{"formula": "Cu1 Rh1 Se4 Sn1", "sg": "Imma", "case": "at 600 kelvin", "xc": "DFT (r2SCAN)", "50% thermal conductivity accumulation frequency [1/cm]": 33, "90% thermal conductivity accumulation frequency [1/cm]": 76}
{"formula": "Si2Se3S", "sg": "Cm", "case": "Se vacancy, site 2a at 0.12 0 0.35, in the growth that favours it most", "xc": "r2SCAN+rVV10 with HSE06 band edges", "E_form at the VBM (q = 0) [eV]": 1.49, "E_form at the VBM (q = -1) [eV]": 4.21, "E_form at the VBM (q = -2) [eV]": 7.61}
{"formula": "K2 Li1 Pa3 S8", "sg": "Cm", "xc": "r2SCAN+rVV10", "dNN(Pa–S) [angstrom]": 2.64, "dNN(Li–S) [angstrom]": 2.65, "dNN(K–S) [angstrom]": 3.16}
{"formula": "DyPd2Ge2", "sg": "I4/mmm", "xc": "DFT (r2SCAN)", "remark": "4f levels left out", "theoretical band gap Eg [eV]": 0.0}
{"formula": "C12H12ClNO2S3", "sg": "P-1", "xc": "r2SCAN+rVV10", "theoretical band gap Eg [eV]": 1.8}
{"formula": "B1 Ge1 O5 Sc1", "sg": "C2/c", "xc": "r2SCAN+rVV10", "net magnetization [Bohr magnetons per atom]": 0.0}
{"formula": "YZnAsO", "sg": "P4/nmm", "case": "As on O's site", "xc": "r2SCAN with HSE06 band edges", "ZPL (h⁺ capture at q = -1) [eV]": 1.13, "dFC (hole capture, initial charge state -1) [eV]": 0.73}
{"formula": "Ba1 Co1 N3", "sg": "C2/m", "xc": "DFT (r2SCAN)", "C46 [GPa]": -0.5}
{"formula": "ordered HgS0.4Se0.6", "sg": "Imm2", "xc": "PET-MAD-S 1.6 (machine-learned potential)", "Voigt–Reuss–Hill shear modulus [GPa]": 12.97, "Young's modulus (Voigt–Reuss–Hill average) [GPa]": 35.75, "ν_VRH": 0.379, "longitudinal sound velocity vl (polycrystalline) [km s⁻¹]": 2.944, "isotropic aggregate VS [km s⁻¹]": 1.301, "ΘD (elastic) [K]": 143.5}
{"formula": "Fm-3m Ag(100) on Fm-3m Rb2PtCl6(111), fit 2", "xc": "r2SCAN+rVV10", "remark": "this method failed a lab check: work of separation", "ideal work of separation (W_sep) [J/m²]": 0.625}
{"formula": "Nb3TaMo4", "sg": "P4/mmm", "xc": "hybrid DFT (HSE06)", "D(E) averaged from about 0.2 eV below to about 0.2 eV above EF [states/eV per atom]": 0.532}
{"formula": "B4 Ni1 Y1", "sg": "I4/mmm", "xc": "r2SCAN+rVV10", "formation energy from the elements [eV atom⁻¹]": -0.6}
{"formula": "ordered In1.5Ga0.5Se3", "sg": "R3", "xc": "DFT-LDA", "D(E) averaged from about 0.2 eV below to about 0.2 eV above EF [states/eV per atom]": 0.151}
{"formula": "NaFeSnO4", "sg": "Pmc21", "xc": "r2SCAN+U", "net magnetization [Bohr magnetons per atom]": 0.0}
{"formula": "Nb3 Ta2 Zr1", "sg": "P4/mmm", "xc": "DFT (r2SCAN)", "real dielectric function ε1(633 nm)": -6.7, "optical dielectric constant (imaginary part, 633 nm)": 14}
{"formula": "Ba3Er2O5Cl2", "sg": "I4/mmm", "xc": "DFT (r2SCAN)", "remark": "4f levels left out", "ΔE_hull [meV atom⁻¹]": 0.0, "ρ [g/cm3]": 6.24}
{"formula": "Ga1 Pt2 Sc2", "sg": "Immm", "xc": "DFT (r2SCAN)", "remark": "metallic, and in good metals electrons carry most of the heat", "Pugh's ductility index (B/G)": 3.18, "longitudinal acoustic velocity [km s⁻¹]": 4.46, "S-wave velocity VS [km s⁻¹]": 2.10, "mean acoustic wave velocity [km s⁻¹]": 2.36, "Debye temperature [K]": 268, "minimum lattice thermal conductivity κ_min [W/m-K]": 0.70}
{"formula": "Hf6Co23", "sg": "Fm-3m", "xc": "DFT (r2SCAN)", "ρ [g/cm3]": 10.84, "formation energy with respect to competing phases [meV atom⁻¹]": -26, "crystal binding energy relative to isolated atoms [eV atom⁻¹]": 5.28, "electronic DOS g(EF) [per eV per atom]": 0.69}
{"formula": "BaAg2TiF8", "sg": "P2/m", "case": "neutral F vacancy (1-fold site), 36-atom cell, from the pure elements", "xc": "SevenNet-0 (machine-learned potential)", "formation energy [eV]": 3.5}
{"formula": "Pd4 Ti1 (110)", "sg": "I4/m", "case": "4.4 Å thin film", "xc": "r2SCAN-L", "D(E) averaged from about 0.2 eV below to about 0.2 eV above EF [states/eV per atom]": 1.044}
{"formula": "Ag2 Be1 Si1 Te4", "sg": "I-4", "case": "bands: hse06, direction: fastest, kelvin: 300, field: 100, length: 50, screening: 0.027", "xc": "ensemble Monte Carlo (on r2SCAN's valleys corrected by HSE06, with an input set by hand)", "remark": "with an input chosen by hand", "maximum electron drift velocity [10⁷ cm/s]": 0.78, "field required for 90% of maximum electron velocity [kV/cm]": 41, "drop in electron drift velocity from its peak to its value at twice the peak field [%]": 19, "drift velocity of electrons in an electric field of 100 kV/cm [10⁷ cm/s]": 0.69, "electron ⟨E⟩ at 100 kV/cm [eV]": 0.180, "transient electron drift velocity averaged over the initial 50 nm at 100 kV/cm [10⁷ cm/s]": 0.86}
{"formula": "B1 Na1 P2 Rb2", "sg": "C2/m", "xc": "r2SCAN + spin-orbit coupling", "SOC-induced valence-band spin splitting [meV]": 0.00, "valence-band spin-splitting strength αv [eV Å]": 0.00, "conduction-band spin splitting Δc [meV]": 0.00, "spin-splitting coefficient αCB [eV Å]": 0.00}
{"formula": "Ag2 Bi1 Sb1 Se4", "sg": "Imma", "case": "H_i", "xc": "r2SCAN with HSE06 band edges", "(-/+) charge transition level above the VBM [eV]": 0.54, "(-/+) charge transition level below the CBM [eV]": 0.12}
{"formula": "Ga1 Se2 Y3", "sg": "Immm", "case": "under biaxial strain of +1% in the (001) plane", "xc": "MS-B86bl", "D(E) averaged from about 0.2 eV below to about 0.2 eV above EF [states/eV per atom]": 0.223}
{"formula": "SmCo3P2", "sg": "Pmmn", "xc": "DFT (r2SCAN)", "total magnetization excluding 4f moments [μB per formula unit]": 1.25, "magnetization excluding 4f moments [T]": 0.18, "spin polarization P at EF (%, excl. 4f moments)": 34}
{"formula": "B2 Np1 Rh1 Ru2", "sg": "Cmmm", "xc": "DFT (r2SCAN)", "ρλ along the worst axis [×10⁻¹⁶ Ω m²]": 20.9, "spin polarization of the current [%]": -25}
{"formula": "Mg2Ge4Te2SSe3", "sg": "Cm", "xc": "PET-OMAD-S (machine-learned potential)", "Voigt–Reuss–Hill shear modulus [GPa]": 17.82, "Young's modulus (Voigt–Reuss–Hill average) [GPa]": 46.11, "highest Γ-point phonon frequency of the simulation cell [1/cm]": 259.3, "ν_VRH": 0.294, "longitudinal sound velocity vl (polycrystalline) [km s⁻¹]": 3.402, "isotropic aggregate VS [km s⁻¹]": 1.838}
{"formula": "platinum ditelluride (PtTe2)", "sg": "Pnma", "xc": "r2SCAN+rVV10", "density of states at the Fermi energy [per eV per atom]": 0.37}
{"formula": "Cr3Si-type Nb3Sb", "xc": "DFT (r2SCAN)", "average on-site harmonic force constant for niobium [N/m]": 180, "average on-site harmonic force constant for antimony [N/m]": 185}
{"formula": "cubic CsF(100) with a hexagonal WSe2(0001) overlayer", "xc": "r2SCAN+rVV10 with HSE06 band edges", "barrier height for holes going from WSe2 to CsF [eV]": 1.78, "barrier height for electrons going from CsF to WSe2 [eV]": -4.15}
{"formula": "monolayer ZrSSe stacked on monolayer WSSe", "xc": "HSE06 with r2SCAN's spin-orbit shift", "theoretical Eg(WSSe) [eV]": 1.90, "theoretical Eg(ZrSSe) [eV]": 1.38}
{"formula": "Au2 Pt1", "sg": "P-3m1", "xc": "DFT (r2SCAN)", "volume per atom [Å³/atom]": 17}